the orthorhombic YSi (010)/cubic BeS (110) interface was studied in r²SCAN+rVV10 (remark: this method failed a lab check: work of separation), where its interfacial work of separation equals 0.72 J m-2.
the C15 YNi2 (100)/cubic V3Si (100) interface was studied in r²SCAN+rVV10, where its interfacial work of separation equals 4.03 J m-2, its minimum distance across the interface d_min equals 2.23 Å and its contact potential difference equals 0.235 eV.
Within r²SCAN+rVV10, I-4 ZnAl2Se4(100) on Fdd2 TiP2S6(100) is found to have an interfacial work of separation of 0.341 J m-2, a minimum distance across the interface d_min of 2.30 Å and an interface dipole potential step ΔV of 0.369 eV.
Within r²SCAN+rVV10, the cubic CaSe (100)/cubic SrS (100) interface is found to have an interfacial work of separation of 1.13 J m-2, a minimum distance across the interface d_min of 2.91 Å and an interface dipole potential step ΔV of 0.771 eV.
R3m InSe(0001) on C2/m Al2O3(100) was studied in r²SCAN+rVV10, where its interfacial work of separation equals 0.27 J m-2, its minimum distance across the interface d_min equals 3.20 Å and its interface dipole potential step ΔV equals -0.05 eV.
Pm-3m NdCd(111) on R3m Sb2TeSe2(0001) was studied in r²SCAN+rVV10 (remark: this method failed a lab check: work of separation), where its interfacial work of separation equals 2.27 J m-2.
Pm-3m Sc3InN(100) on P-421m BaS3(001) was studied in r²SCAN+rVV10 (remark: this method failed a lab check: work of separation), where its interfacial work of separation equals 4.03 J m-2.
Within r²SCAN+rVV10, the fluorite-type NiSi2 (111)/wurtz-stannite AgCd2GaS4 (100) interface (remark: this method failed a lab check: work of separation) is found to have an interfacial work of separation of 1.00 J m-2.
Within r²SCAN+rVV10, the body-centered tetragonal In (110)/trigonal BaSb2O6 (10-12) interface (remark: this method failed a lab check: work of separation) is found to have an interfacial work of separation of 1.33 J m-2.
Within r²SCAN+rVV10, the MAX-phase V2GaC (0001)/hexagonal NbSe2 (0001) interface is found to have an interfacial work of separation of 2.81 J m-2, a minimum distance across the interface d_min of 2.38 Å and a contact potential difference of -1.01 eV.
a film of Fe (110) on anti-rutile-structured Ti2N (101) was studied in r²SCAN+rVV10 (remark: this method failed its lab check), where its interfacial work of separation equals 3.25 J m-2, its W_adh (upper limit 2 × metal surface energy) equals 3.25 J m-2 and its contact angle equals 82 degrees.
Within r²SCAN+rVV10, C2/c Pd5B2(100) on P42/m La2Pd2O5(110) (remark: this method failed a lab check: work of separation) is found to have an interfacial work of separation of 2.16 J m-2.
Within r²SCAN+rVV10, the fcc Pt (111)/chalcopyrite-type CuPN2 (110) interface (remark: this method failed a lab check: work of separation) is found to have an interfacial work of separation of 2.58 J m-2.
Within r²SCAN+rVV10, the tetragonal TiGa3 (101)/tetragonal LaOF (101) interface (remark: this method failed a lab check: work of separation) is found to have an interfacial work of separation of 1.27 J m-2.
Within r²SCAN+rVV10, I41/amd NbBO4(100) on Fm-3m KH(110) is found to have an interfacial work of separation of 1.37 J m-2, a minimum distance across the interface d_min of 1.84 Å and an interface dipole potential step ΔV of 3.72 eV.
Within r²SCAN+rVV10, the hexagonal WC (10-10)/orthorhombic PdF4 (010) interface (remark: this method failed a lab check: work of separation) is found to have an interfacial work of separation of 2.56 J m-2.